First-principles data

CdHgTe2 (Fdd2) | GGA-PBEsol | unit-cell volume: 1102 Å³ | number of atoms in the cell: 32
CuNa4KSb2 (R-3m) | GGA-PBEsol | unit cell volume (hexagonal axes, 24 atoms): 669.7 Å³ | volume per atom: 27.90 Å³
CoPS (P213) | r²SCAN+rVV10 | conventional cell volume (12 atoms): 156.6 Å³
W3MoO12 (P1) | HSE | unit cell volume (16 atoms): 219.7 Å³ | volume per atom: 13.73 Å³